Calculated properties

Crystal & Space group & Theory & Result \\
\hline
orthorhombic Y5Mg8Cu5 & No. 51 & r²SCAN & formation energy relative to the convex hull 1 meV per atom; cohesive energy 3.17 eV atom⁻¹; density of states at the Fermi level 0.76 per eV per atom; unrenormalized Sommerfeld coefficient γ0 32.4 mJ/(mol K²); density ρ 4.09 g/cm3 \\
tetragonal NiCu2Pt & No. 123 & PET-OMAD-S (machine-learned potential) & lowest zone-center optical phonon frequency (negative if imaginary) 140.4 cm⁻¹; orientation-averaged linear thermal expansion coefficient αL(300 K) 11.91 ×10⁻⁶ K⁻¹; heat-capacity-weighted average of the mode Grüneisen parameters at room temperature 2.123; isobaric heat capacity Cp at room temperature 96.32 J/(mol K); standard entropy at 298.15 K 132.16 J/(mol K) \\
orthorhombic La3Rh2Ga2 & No. 57 & r²SCAN & formation energy relative to the convex hull 0.0 meV per atom; cohesive energy 4.87 eV atom⁻¹; density of states at the Fermi level 0.50 per eV per atom; unrenormalized Sommerfeld coefficient γ0 8.26 mJ/(mol K²); density ρ 7.69 g/cm3 \\
triclinic Au5GaSn4 & No. 1 & r²SCAN & formation energy relative to the convex hull 60 meV per atom; cohesive energy 3.39 eV atom⁻¹; density of states at the Fermi level 0.37 per eV per atom; unrenormalized Sommerfeld coefficient γ0 8.7 mJ/(mol K²); density ρ 11.91 g/cm3; DFT+SOC formation energy -0.091 eV atom⁻¹ \\
Hf4InAsN2 & P-6m2 & r²SCAN & formation energy relative to the convex hull 79 meV per atom; cohesive energy 6.29 eV atom⁻¹; density of states at the Fermi level 0.32 per eV per atom; unrenormalized Sommerfeld coefficient γ0 6.08 mJ/(mol K²); density ρ 12.06 g/cm3; DFT+SOC formation energy -1.256 eV atom⁻¹ \\
triclinic Ti4Ir3 & No. 2 & r²SCAN & formation energy relative to the convex hull 22 meV per atom; cohesive energy 6.59 eV atom⁻¹; density of states at the Fermi level 0.54 per eV per atom; unrenormalized Sommerfeld coefficient γ0 8.89 mJ/(mol K²); density ρ 12.2 g/cm3; DFT+SOC formation energy -0.856 eV atom⁻¹ \\
cubic V6CoGa & No. 200 & a learned potential, harmonic, at constant volume, without any electrons' part, on a structure that the potential relaxed and DFT didn't & harmonic phonon heat capacity at 298 K calculated with a machine-learned potential 182.4 J/(mol K) \\
ordered Hf0.5Zr0.5O2 & No. 14 & r²SCAN & lattice vibrational entropy at 50 K 3.9 J/(mol K); lattice vibrational entropy at 100 K 14.4 J/(mol K); lattice vibrational entropy at 200 K 38.4 J/(mol K); lattice vibrational entropy at 298 K 59.1 J/(mol K); lattice vibrational entropy at 600 K 104.1 J/(mol K); lattice vibrational entropy at 1000 K 140.7 J/(mol K) \\